DFT results

crystal; space group; functional; result
TiCu5Sb; P4/mmm; SG4; cell volume V (Z = 1) 102.9 Å³
Ti; Fm-3m; GFN1-xTB (tight binding); "cell volume V 73.21 Å³; number of atoms in the cell 4"
BaLa6Hf14N21; P-3; r²SCAN; "cell volume V 567.8 Å³; number of atoms in the cell 42"
YRh2Ga; P4/mmm; r²SCAN; "cell volume V 65.68 Å³; number of atoms in the cell 4"
AcZnPO; P4/nmm; PBEsol; "cell volume V 149.7 Å³; number of formula units Z 2"
InOOH-type ScO(OH); -; PBE0; "cell volume V 75.68 Å³; number of formula units Z 2"
LaSbSiO6; P-31c; r²SCAN; "cell volume V 227.5 Å³; number of atoms in the cell 18; volume per atom 12.64 Å³"
Fr2TeS2; Cmc2_1; HSE06; cell volume V (Z = 4) 797.0 Å³
PtHg; P4/mmm; PBE+D3; "cell volume V (2 atoms) 34.80 Å³; volume per atom 17.40 Å³"
NbSn3Se6Te2; P3m1; r2SCAN+D3(BJ); "cell volume V 308.6 Å³; number of formula units Z 1; volume per atom 25.72 Å³"
CdHgZnSe3; P3m1; PET-OMat-S (machine-learned potential); "cell volume V (Z = 1) 168.2 Å³; volume per atom 28.04 Å³"
hawleyite (CdS); -; PBE; cell volume V (8 atoms) 208.2 Å³